First-principles data

PW91 gives Li2AuAs [Fm-3m] a unit cell volume of 245.8 Å³ and a number of atoms in the cell of 16. r²SCAN gives InRbClF3 [Cmcm] a unit cell volume (24 atoms) of 517.4 Å³ and a volume per atom of 21.56 Å³. r²SCAN predicts that Au2CaBaP2 [P-3m1] has a unit cell volume of 138.8 Å³, a number of formula units Z of 1 and a volume per atom of 23.13 Å³. GGA-PBEsol gives MoNbSi [P-62m] a unit cell volume of 136.0 Å³ and a number of atoms in the cell of 9. MACE-MPA-0 (machine-learned potential) gives TiLi5NAs2 [P4/mmm] a unit cell volume (9 atoms) of 125.5 Å³. BEEF-vdW gives V3NbLu4Si4 [I-42m] a unit cell volume (Z = 2) of 442.5 Å³. SevenNet-0 (machine-learned potential) gives ZrGe2SiO8 [P1] a unit cell volume of 440.4 Å³ and a number of atoms in the cell of 24. PET-MAD-S 1.6 (machine-learned potential) gives PtSi [P63/mmc] a unit cell volume of 63.33 Å³ and a number of atoms in the cell of 4. r²SCAN gives TaMnRh6 [P4/mmm] a unit cell volume (Z = 1) of 113.6 Å³ and a volume per atom of 14.20 Å³. r²SCAN predicts that W3SiN6 [P63/mcm] has a unit cell volume (20 atoms) of 209.4 Å³. r²SCAN predicts that Ba3Cu3Zn8 [Immm] has a unit cell volume of 612.9 Å³ and a number of atoms in the cell of 28. r²SCAN gives SnFeCsS3 [Fmm2] a unit cell volume (48 atoms) of 1369 Å³. r2SCANh predicts that VInO4 [Cmcm] has a unit cell volume of 322.6 Å³, a number of formula units Z of 4 and a volume per atom of 13.44 Å³. HSE predicts that HgAuBi2As2 [Pm] has a unit cell volume of 157.2 Å³ and a number of formula units Z of 1. r2SCAN-L gives ZrTi3O2S2 [P3m1] a unit cell volume of 104.5 Å³ and a number of formula units Z of 1. PET-OMAD-S (machine-learned potential) gives RuIr [P4/mmm] a unit cell volume (Z = 1) of 27.39 Å³ and a volume per atom of 13.69 Å³. HSE predicts that AlAgGeS4 [I-4] has a unit cell volume of 322.1 Å³ and a number of formula units Z of 2. r²SCAN gives rock-salt SnS a unit cell volume of 195.8 Å³, a number of formula units Z of 4 and a volume per atom of 24.47 Å³. r²SCAN predicts that BeMoN2 [P63mc] has a unit cell volume of 70.32 Å³ and a number of formula units Z of 2. r²SCAN gives VNiGe [P63/mmc] a unit cell volume (6 atoms) of 77.10 Å³. r2SCANh predicts that RbInSe2 [C2/c] has a unit cell volume of 568.3 Å³, a number of formula units Z of 4 and a volume per atom of 35.52 Å³. r²SCAN gives In2Li2KAs3 [P-4m2] a unit cell volume (8 atoms) of 197.4 Å³. HSE predicts that W18O49 [P2/m] has a unit cell volume of 874.7 Å³ and a number of formula units Z of 1. MACE-MPA-0 (machine-learned potential) predicts that PtNiRuV [Pmmm] has a unit cell volume (Z = 1) of 53.28 Å³ and a volume per atom of 13.32 Å³. rev-vdW-DF2 predicts that SnPbS2 [Amm2] has a unit cell volume of 200.2 Å³, a number of atoms in the cell of 8 and a volume per atom of 25.02 Å³. r2SCAN+rVV10 gives RuSrSi2 [P21/m] a unit cell volume of 152.9 Å³ and a number of formula units Z of 2. r²SCAN gives Ir2TmEr [Fm-3m] a unit cell volume of 304.5 Å³, a number of formula units Z of 4 and a volume per atom of 19.03 Å³. r2SCAN+D3(BJ) gives SiCN2 [Pmn21] a unit cell volume of 70.91 Å³ and a number of atoms in the cell of 8. revPBE predicts that BiScO2S [I4mm] has a unit cell volume (Z = 2) of 167.0 Å³ and a volume per atom of 16.70 Å³. GGA-PBEsol predicts that Ba2TiSnS6 [P4mm] has a unit cell volume (Z = 1) of 243.2 Å³ and a volume per atom of 24.32 Å³. r²SCAN predicts that K2Ge2O5 [R3] has a unit cell volume (hexagonal axes) of 976.3 Å³ and a number of atoms in the cell of 54. MACE-MPA-0 (machine-learned potential) predicts that InAlPSb [Pm] has a unit cell volume of 220.2 Å³, a number of atoms in the cell of 8 and a volume per atom of 27.53 Å³.